According to GLLB-SC, baddeleyite-type TiO<sub>2</sub> (+3% axial strain in the [010] direction) has a hole effective mass (harmonic mean over directions) of 1.236 m_0. When unstrained TiO2 (anatase, I41/amd) is measured, the hole mass is 0.8 m_e (298 K).
At the TASK level, NiAs-type MgTe (+1.5% isotropic strain within the (0001) plane) shows a hole effective mass (harmonic mean over directions) of 0.381 m_0.
According to PBEsol, tetragonal Li<sub>2</sub>BaNb<sub>2</sub>O<sub>7</sub> [I4/mmm, No. 139] has a hole effective mass (harmonic mean over directions) of 1.489 m_0.
According to LDA, CaCAs2 [R-3m] has a hole effective mass (harmonic mean over directions) of 0.147 m_0, a C11 of 35.06 GPa, a C12 of 28.74 GPa, a C13 of 30.35 GPa and a C33 of 69.29 GPa.
According to GLLB-SC, monoclinic Ga<sub>6</sub>PAs<sub>5</sub> [C2, No. 5] (+2% axial strain in the [100] direction) has a hole effective mass (harmonic mean over directions) of 0.120 m_0.
According to r2SCAN, Na2CdSiS2Se2 [Fmm2] (remark: doubtful) has a hole effective mass (harmonic mean over directions) of 1.021 m_0.
According to TASK, triclinic Bi<sub>7</sub>SbO<sub>12</sub> [P1, No. 1] has a hole effective mass (harmonic mean over directions) of 1.187 m_0.
According to optB86b-vdW+U, C4H12CuN2O4 [P21/c] (at 1 GPa) (remark: doubtful) has a hole effective mass (harmonic mean over directions) of 4.423 m_0.
At the r2SCAN level, trigonal Pb<sub>2</sub>CdSSe<sub>2</sub> [P-3m1, No. 164] shows a hole effective mass (harmonic mean over directions) of 0.386 m_0.
According to PBEsol, LaLuGeN2O2 [No. 156] (remark: doubtful) has a hole effective mass (harmonic mean over directions) of 1.661 m_0.
According to AK13, SrAl2Po4 [I422] has a hole effective mass (harmonic mean over directions) of 0.318 m_0.
According to PBEsol, triclinic Ga<sub>3</sub>AuO<sub>6</sub> [P-1, No. 2] has a hole effective mass (harmonic mean over directions) of 2.312 m_0.
At the LDA level, tetragonal TlPb<sub>2</sub>F<sub>5</sub> [I4/mmm, No. 139] shows a hole effective mass (harmonic mean over directions) of 0.882 m_0, a G<sub>H</sub> of 14.57 GPa, an E<sub>VRH</sub> of 39.35 GPa, a C11 of 114.7 GPa and a C12 of 59.86 GPa.
At the r2SCAN level, monoclinic Cs<sub>2</sub>KCr<sub>3</sub>Te<sub>6</sub> [C2/m, No. 12] shows a hole effective mass (harmonic mean over directions) of 0.405 m_0, a G<sub>H</sub> of 20.69 GPa, an E<sub>VRH</sub> of 51.69 GPa, a highest spin magnetic moment among all atomic sites of 3.403 Bohr magnetons, an energy of mixing ΔE<sub>mix</sub> (reference states: CsCrTe<sub>2</sub> and KCrTe<sub>2</sub>, both in space group R-3m) of 10.46 meV/atom and a Voigt-Reuss-Hill Poisson ratio ν<sub>VRH</sub> of 0.249.
According to HLE17, Mg2CdZnTe4 [Cm] (-1.5% uniaxial strain along [001], other dimensions held) has a hole effective mass (harmonic mean over directions) of 0.475 m_0.
At the r2SCAN level, monoclinic K<sub>2</sub>Ga<sub>2</sub>As<sub>3</sub> [P2<sub>1</sub>/c, No. 14] (+1.5% axial strain in the [100] direction) shows a hole effective mass (harmonic mean over directions) of 0.401 m_0, a strain energy per atom of 1.276 meV/atom and an axial stress under uniaxial loading (tensile positive) of 1.032 GPa.